When La (Im-3m) is calculated with r2SCAN, the spectral reflectance R(λ) at 450 nm is 76 %, the spectral reflectance R(λ) at 550 nm is 69 %, the spectral reflectance R(λ) at 633 nm is 67 % and the spectral reflectance R(λ) at 650 nm is 66 %.
When Mg4PdAg2Au (R-3m) is calculated with r2SCAN, the resistivity × MFP, worst axis is 13.7 ×10⁻¹⁶ Ω m².
When Nb2GaSb3 (P-4m2) is calculated with r2SCAN, the real dielectric function ε_1(633 nm) is 18 and the imaginary permittivity ε″ at 633 nm is 18.
When holes in silver arsenate (R3c) is calculated with HSE06+SOC, the S (300 K, doping 1e+18 cm⁻³) is 693 μV/K, the S (300 K, doping 1e+19 cm⁻³) is 495 μV/K, the S (300 K, doping 1e+20 cm⁻³) is 299 μV/K and the S (300 K, doping 1e+21 cm⁻³) is 119 μV/K.
When Zr4BN (Imma) is calculated with phonons alone in r²SCAN, at 300 K, the electron mean free path λ at 300 K (r2SCAN, with any SOC correction) is 9.1 nm and the ρ_ph(300 K) from r2SCAN with any SOC correction is 32.08 uOhm cm.
When LiCdPTe4 (I-4) is calculated with HSE06, the computed energy gap is 1.45 eV.
When Sc3MgN (Cm) is calculated with r2SCAN, the Bader partial charge averaged over Sc sites is 0.87 e and the Bader partial charge averaged over Mg sites is -0.21 e.
When Y3IrPt2Sn3 (P-62m) is calculated with HSE06, the computed energy gap is 0.00 eV.